Computed values

Pd2Pt3Cu4 (C2/m) / r2SCAN / bare intraband plasma frequency ħω_p 4.16 eV / minimum unscreened plasma energy over polarizations 3.66 eV / localized surface plasmon resonance quality factor −ε1/ε2 at 633 nm 0.59 / opaque-surface solar absorptance α_sol 30 % / light transmittance τv of a 10 nm layer 22 % / spectral width of the hyperbolic regime 0.00 eV
Ce3YN4 (Cmmm) / r2SCAN / bare intraband plasma frequency ħω_p 2.93 eV / minimum unscreened plasma energy over polarizations 2.87 eV / lowest plasmon energy 12.81 eV / opaque-surface solar absorptance α_sol 65 % / light transmittance τv of a 10 nm layer 46 % / spectral width of the hyperbolic regime 0.00 eV
V2Ru5Rh (I4/mmm) / r2SCAN / bare intraband plasma frequency ħω_p 7.01 eV / lowest plasmon energy 10.00 eV / localized surface plasmon resonance quality factor −ε1/ε2 at 633 nm 0.16 / opaque-surface solar absorptance α_sol 26 % / light transmittance τv of a 10 nm layer 7 % / spectral width of the hyperbolic regime 0.00 eV
CeRh2Sn (Amm2) / r2SCAN / bare intraband plasma frequency ħω_p 1.57 eV / minimum unscreened plasma energy over polarizations 1.30 eV / lowest plasmon energy 10.50 eV / opaque-surface solar absorptance α_sol 43 % / light transmittance τv of a 10 nm layer 14 % / spectral width of the hyperbolic regime 0.00 eV
CsBaHg4 (P6/mmm) / r2SCAN / bare intraband plasma frequency ħω_p 3.18 eV / minimum unscreened plasma energy over polarizations 1.57 eV / lowest plasmon energy 6.13 eV / opaque-surface solar absorptance α_sol 51 % / light transmittance τv of a 10 nm layer 38 % / spectral width of the hyperbolic regime 0.00 eV
Ni5SiB (P4/mmm) / r2SCAN / bare intraband plasma frequency ħω_p 3.72 eV / minimum unscreened plasma energy over polarizations 3.52 eV / lowest plasmon energy 19.19 eV / localized surface plasmon resonance quality factor −ε1/ε2 at 633 nm 0.19 / opaque-surface solar absorptance α_sol 38 % / light transmittance τv of a 10 nm layer 18 %
Sc3Ni7Ga2 (R-3m) / r2SCAN / bare intraband plasma frequency ħω_p 3.37 eV / minimum unscreened plasma energy over polarizations 2.65 eV / lowest plasmon energy 13.49 eV / localized surface plasmon resonance quality factor −ε1/ε2 at 633 nm 0.45 / opaque-surface solar absorptance α_sol 37 % / light transmittance τv of a 10 nm layer 27 %
La3Ga4Si6 (P-3m1) / r2SCAN / bare intraband plasma frequency ħω_p 3.68 eV / minimum unscreened plasma energy over polarizations 1.47 eV / lowest plasmon energy 14.28 eV / opaque-surface solar absorptance α_sol 45 % / light transmittance τv of a 10 nm layer 25 % / spectral width of the hyperbolic regime 0.00 eV
La2PtO4 (I4/mmm) / r2SCAN / bare intraband plasma frequency ħω_p 1.80 eV / minimum unscreened plasma energy over polarizations 0.02 eV / lowest plasmon energy 0.87 eV / interband threshold energy Eib 1.83 eV / width of the transparent window on the high-energy side of the plasmon 0.96 eV / opaque-surface solar absorptance α_sol 81 %
BaBr3 (P21/m) / r2SCAN+rVV10 / bare intraband plasma frequency ħω_p 3.73 eV / minimum unscreened plasma energy over polarizations 0.02 eV / lowest plasmon energy 3.47 eV / interband threshold energy Eib 6.11 eV / width of the transparent window on the high-energy side of the plasmon 2.65 eV / localized surface plasmon resonance quality factor −ε1/ε2 at 633 nm 0.13
Ni5Zn2Sn (I4/mmm) / r2SCAN / bare intraband plasma frequency ħω_p 4.86 eV / minimum unscreened plasma energy over polarizations 4.38 eV / lowest plasmon energy 15.51 eV / localized surface plasmon resonance quality factor −ε1/ε2 at 633 nm 0.60 / opaque-surface solar absorptance α_sol 39 % / light transmittance τv of a 10 nm layer 36 %
Zr2V3Si4 (P21/c) / r2SCAN / bare intraband plasma frequency ħω_p 2.79 eV / minimum unscreened plasma energy over polarizations 2.60 eV / lowest plasmon energy 19.16 eV / opaque-surface solar absorptance α_sol 46 % / light transmittance τv of a 10 nm layer 27 % / spectral width of the hyperbolic regime 0.00 eV
InNb6Te8 (P-6) / r2SCAN / bare intraband plasma frequency ħω_p 1.99 eV / minimum unscreened plasma energy over polarizations 0.43 eV / lowest plasmon energy 18.54 eV / interband threshold energy Eib 0.53 eV / opaque-surface solar absorptance α_sol 55 % / light transmittance τv of a 10 nm layer 26 %
Ba3Ag4In2 (C2/m) / r2SCAN / bare intraband plasma frequency ħω_p 2.85 eV / minimum unscreened plasma energy over polarizations 2.16 eV / lowest plasmon energy 8.06 eV / localized surface plasmon resonance quality factor −ε1/ε2 at 633 nm 0.64 / opaque-surface solar absorptance α_sol 39 % / light transmittance τv of a 10 nm layer 41 %
YSc4As5 (Immm) / r2SCAN / bare intraband plasma frequency ħω_p 2.41 eV / lowest plasmon energy 16.98 eV / opaque-surface solar absorptance α_sol 58 % / light transmittance τv of a 10 nm layer 32 % / spectral width of the hyperbolic regime 0.00 eV / absorptive part ε2 of the interband dielectric function averaged from 800 to 2500 nm 7.6
LaScAgIn (F-43m) / r2SCAN / bare intraband plasma frequency ħω_p 2.43 eV / lowest plasmon energy 11.62 eV / opaque-surface solar absorptance α_sol 47 % / light transmittance τv of a 10 nm layer 34 % / absorptive part ε2 of the interband dielectric function averaged from 800 to 2500 nm 36
MoRh4 (I4/m) / r2SCAN / bare intraband plasma frequency ħω_p 5.43 eV / minimum unscreened plasma energy over polarizations 5.26 eV / lowest plasmon energy 9.65 eV / localized surface plasmon resonance quality factor −ε1/ε2 at 633 nm 0.50 / opaque-surface solar absorptance α_sol 24 % / light transmittance τv of a 10 nm layer 8 %
Ca2Pt4Ga3Al (P-4m2) / r2SCAN / bare intraband plasma frequency ħω_p 4.16 eV / minimum unscreened plasma energy over polarizations 3.34 eV / lowest plasmon energy 13.89 eV / localized surface plasmon resonance quality factor −ε1/ε2 at 633 nm 0.77 / opaque-surface solar absorptance α_sol 32 % / light transmittance τv of a 10 nm layer 32 %
Pd5CdAs (P4/mmm) / r2SCAN / bare intraband plasma frequency ħω_p 4.85 eV / minimum unscreened plasma energy over polarizations 4.70 eV / localized surface plasmon resonance quality factor −ε1/ε2 at 633 nm 0.23 / opaque-surface solar absorptance α_sol 38 % / light transmittance τv of a 10 nm layer 22 % / spectral width of the hyperbolic regime 0.00 eV
Mg5Pd2Ga5 (C2/m) / r2SCAN / bare intraband plasma frequency ħω_p 5.73 eV / minimum unscreened plasma energy over polarizations 4.94 eV / lowest plasmon energy 13.20 eV / localized surface plasmon resonance quality factor −ε1/ε2 at 633 nm 0.66 / opaque-surface solar absorptance α_sol 27 % / light transmittance τv of a 10 nm layer 19 %
WFe2Ir (I-4m2) / r2SCAN / bare intraband plasma frequency ħω_p 4.45 eV / opaque-surface solar absorptance α_sol 40 % / light transmittance τv of a 10 nm layer 14 % / spectral width of the hyperbolic regime 0.00 eV / absorptive part ε2 of the interband dielectric function averaged from 800 to 2500 nm 40
Sc4Cu3In (R-3m) / r2SCAN / bare intraband plasma frequency ħω_p 4.49 eV / lowest plasmon energy 12.92 eV / opaque-surface solar absorptance α_sol 48 % / light transmittance τv of a 10 nm layer 39 % / spectral width of the hyperbolic regime 0.00 eV / absorptive part ε2 of the interband dielectric function averaged from 800 to 2500 nm 12
Y3SnN (Pm-3m) / r2SCAN / bare intraband plasma frequency ħω_p 4.18 eV / lowest plasmon energy 0.79 eV / width of the transparent window on the high-energy side of the plasmon 0.00 eV / localized surface plasmon resonance quality factor −ε1/ε2 at 633 nm 0.11 / opaque-surface solar absorptance α_sol 52 % / light transmittance τv of a 10 nm layer 53 %
Cu4Au2Ga (Cmmm) / r2SCAN / bare intraband plasma frequency ħω_p 6.37 eV / minimum unscreened plasma energy over polarizations 5.56 eV / localized surface plasmon resonance quality factor −ε1/ε2 at 633 nm 1.1 / opaque-surface solar absorptance α_sol 26 % / light transmittance τv of a 10 nm layer 31 % / spectral width of the hyperbolic regime 0.00 eV
Ca3Mg2Pt3 (P63/mcm) / r2SCAN / bare intraband plasma frequency ħω_p 3.03 eV / minimum unscreened plasma energy over polarizations 2.68 eV / lowest plasmon energy 6.96 eV / localized surface plasmon resonance quality factor −ε1/ε2 at 633 nm 0.64 / opaque-surface solar absorptance α_sol 38 % / light transmittance τv of a 10 nm layer 38 %
NbMnIr2 (P4/mmm) / r2SCAN / bare intraband plasma frequency ħω_p 3.94 eV / minimum unscreened plasma energy over polarizations 3.52 eV / lowest plasmon energy 14.09 eV / opaque-surface solar absorptance α_sol 40 % / light transmittance τv of a 10 nm layer 12 % / spectral width of the hyperbolic regime 0.00 eV
Ta7Nb2Pd (P-1) / r2SCAN / bare intraband plasma frequency ħω_p 4.98 eV / minimum unscreened plasma energy over polarizations 3.73 eV / lowest plasmon energy 21.74 eV / localized surface plasmon resonance quality factor −ε1/ε2 at 633 nm 0.50 / opaque-surface solar absorptance α_sol 32 % / light transmittance τv of a 10 nm layer 25 %
Mg3Pd2Ga2 (R-3m) / r2SCAN / bare intraband plasma frequency ħω_p 6.30 eV / minimum unscreened plasma energy over polarizations 2.69 eV / lowest plasmon energy 13.98 eV / localized surface plasmon resonance quality factor −ε1/ε2 at 633 nm 0.41 / opaque-surface solar absorptance α_sol 31 % / light transmittance τv of a 10 nm layer 27 %
Sr4Mg3Ag (P4/mmm) / r2SCAN / bare intraband plasma frequency ħω_p 4.28 eV / minimum unscreened plasma energy over polarizations 4.02 eV / lowest plasmon energy 8.63 eV / localized surface plasmon resonance quality factor −ε1/ε2 at 633 nm 0.10 / opaque-surface solar absorptance α_sol 35 % / light transmittance τv of a 10 nm layer 36 %
MgPdAgGa (F-43m) / r2SCAN / bare intraband plasma frequency ħω_p 8.24 eV / lowest plasmon energy 2.36 eV / width of the transparent window on the high-energy side of the plasmon 0.02 eV / localized surface plasmon resonance quality factor −ε1/ε2 at 633 nm 6.5 / opaque-surface solar absorptance α_sol 22 % / light transmittance τv of a 10 nm layer 79 %
Nb5Au4Si4 (I4/m) / r2SCAN / bare intraband plasma frequency ħω_p 2.70 eV / minimum unscreened plasma energy over polarizations 2.47 eV / lowest plasmon energy 19.07 eV / opaque-surface solar absorptance α_sol 46 % / light transmittance τv of a 10 nm layer 23 % / spectral width of the hyperbolic regime 0.00 eV
Sc6AsP2S3 (C2/m) / r2SCAN / bare intraband plasma frequency ħω_p 4.54 eV / minimum unscreened plasma energy over polarizations 4.08 eV / lowest plasmon energy 1.53 eV / width of the transparent window on the high-energy side of the plasmon 0.00 eV / opaque-surface solar absorptance α_sol 54 % / light transmittance τv of a 10 nm layer 57 %